{"formula": "thortveitite (O7Sc2Si2)", "sg": "C2/m", "case": "substitutional N impurity at the O site, atomic position 4i: 0.39, 0, 0.72", "xc": "r2SCAN with HSE06 band edges", "remark": "further charges may be stable", "number of unpaired spins in charge state +3": 2, "number of unpaired spins in charge state +2": 1, "number of unpaired spins in charge state +1": 0.00, "number of unpaired spins in charge state 0": 1, "number of unpaired spins in charge state -1": 0.00}
{"formula": "Na2BeSiO4", "sg": "P21/c", "case": "F on O's site, site 4e at 0.06 0.24 0.38", "xc": "r2SCAN with HSE06 band edges", "number of unpaired spins in charge state +1": 0.00, "number of unpaired spins in charge state 0": 1, "number of unpaired spins in charge state -1": 0.00}
{"formula": "lead zirconium titanium oxide (Pb2ZrTiO6)", "sg": "R3m", "case": "substitutional H impurity at the O site, 9b site (0.17, 0.83, 0.29)", "xc": "r2SCAN with HSE06 band edges", "number of unpaired spins in charge state +1": 0.00, "number of unpaired spins in charge state 0": 1, "number of unpaired spins in charge state -1": 0.00}
{"formula": "Cu2MgSSe3Si", "sg": "Cm", "case": "Se vacancy, 2a position with (x, y, z) = (0.64, 0, 0.23)", "xc": "r2SCAN with HSE06 band edges", "number of unpaired spins in charge state +2": 0.00, "number of unpaired spins in charge state 0": 0.00, "number of unpaired spins in charge state -1": 1, "number of unpaired spins in charge state -2": 0.00}
{"formula": "vanadium tungsten oxide (V2WO8)", "sg": "Cm", "case": "substitutional F impurity at the O site, 2a position with (x, y, z) = (0.0, 0, 0.62)", "xc": "r2SCAN with HSE06 band edges", "remark": "further charges may be stable", "number of unpaired spins in charge state +1": 0.00, "number of unpaired spins in charge state 0": 1}
{"formula": "yttrium gallium sulfide (YGaS3)", "sg": "Ama2", "case": "substitutional Ni impurity at the Ga site", "xc": "r2SCAN+rVV10 with HSE06 band edges", "number of unpaired spins in charge state +1": 2, "number of unpaired spins in charge state 0": 3, "number of unpaired spins in charge state -1": 2, "number of unpaired spins in charge state -2": 1}
{"formula": "tetragonal O2Zr", "case": "interstitial Pd", "xc": "r2SCAN with HSE06 band edges", "remark": "further charges may be stable", "number of unpaired spins in charge state +4": 0.00, "number of unpaired spins in charge state +2": 0.00, "number of unpaired spins in charge state +1": 1, "number of unpaired spins in charge state 0": 0.00}
{"formula": "niobium iodide (NbI4)", "sg": "Cmc21", "case": "Nb vacancy", "xc": "r2SCAN+rVV10 with HSE06 band edges", "remark": "further charges may be stable", "number of unpaired spins in charge state +1": 0.00, "number of unpaired spins in charge state -1": 2}
{"formula": "lutetium molybdenum oxide (Lu2Mo3O12)", "sg": "Pbcn", "case": "substitutional Cl impurity at the O site, Wyckoff position 8d at (0.17, 0.36, 0.21)", "xc": "r2SCAN with HSE06 band edges", "number of unpaired spins in charge state +1": 0.00, "number of unpaired spins in charge state 0": 1}
{"formula": "Ca2FN", "sg": "Fd-3m", "case": "substitutional O impurity at the F site", "xc": "r2SCAN with HSE06 band edges", "remark": "further charges may be stable", "number of unpaired spins in charge state 0": 1, "number of unpaired spins in charge state -1": 0.00}
{"formula": "mercury cadmium oxide (HgCdO2)", "sg": "C2/m", "case": "O vacancy", "xc": "r2SCAN with HSE06 band edges", "remark": "further charges may be stable; The perfect crystal gains by a distortion that a defect or a carrier set off in another calculation, so it is probably unstable at 0 K, and these numbers are for the undistorted form", "number of unpaired spins in charge state +1": 1, "number of unpaired spins in charge state 0": 0.00}
{"formula": "magnesium tin phosphide (MgSnP2)", "sg": "I-42d", "case": "substitutional O impurity at the P site", "xc": "r2SCAN with HSE06 band edges", "number of unpaired spins in charge state +1": 0.00, "number of unpaired spins in charge state 0": 1, "number of unpaired spins in charge state -1": 0.00}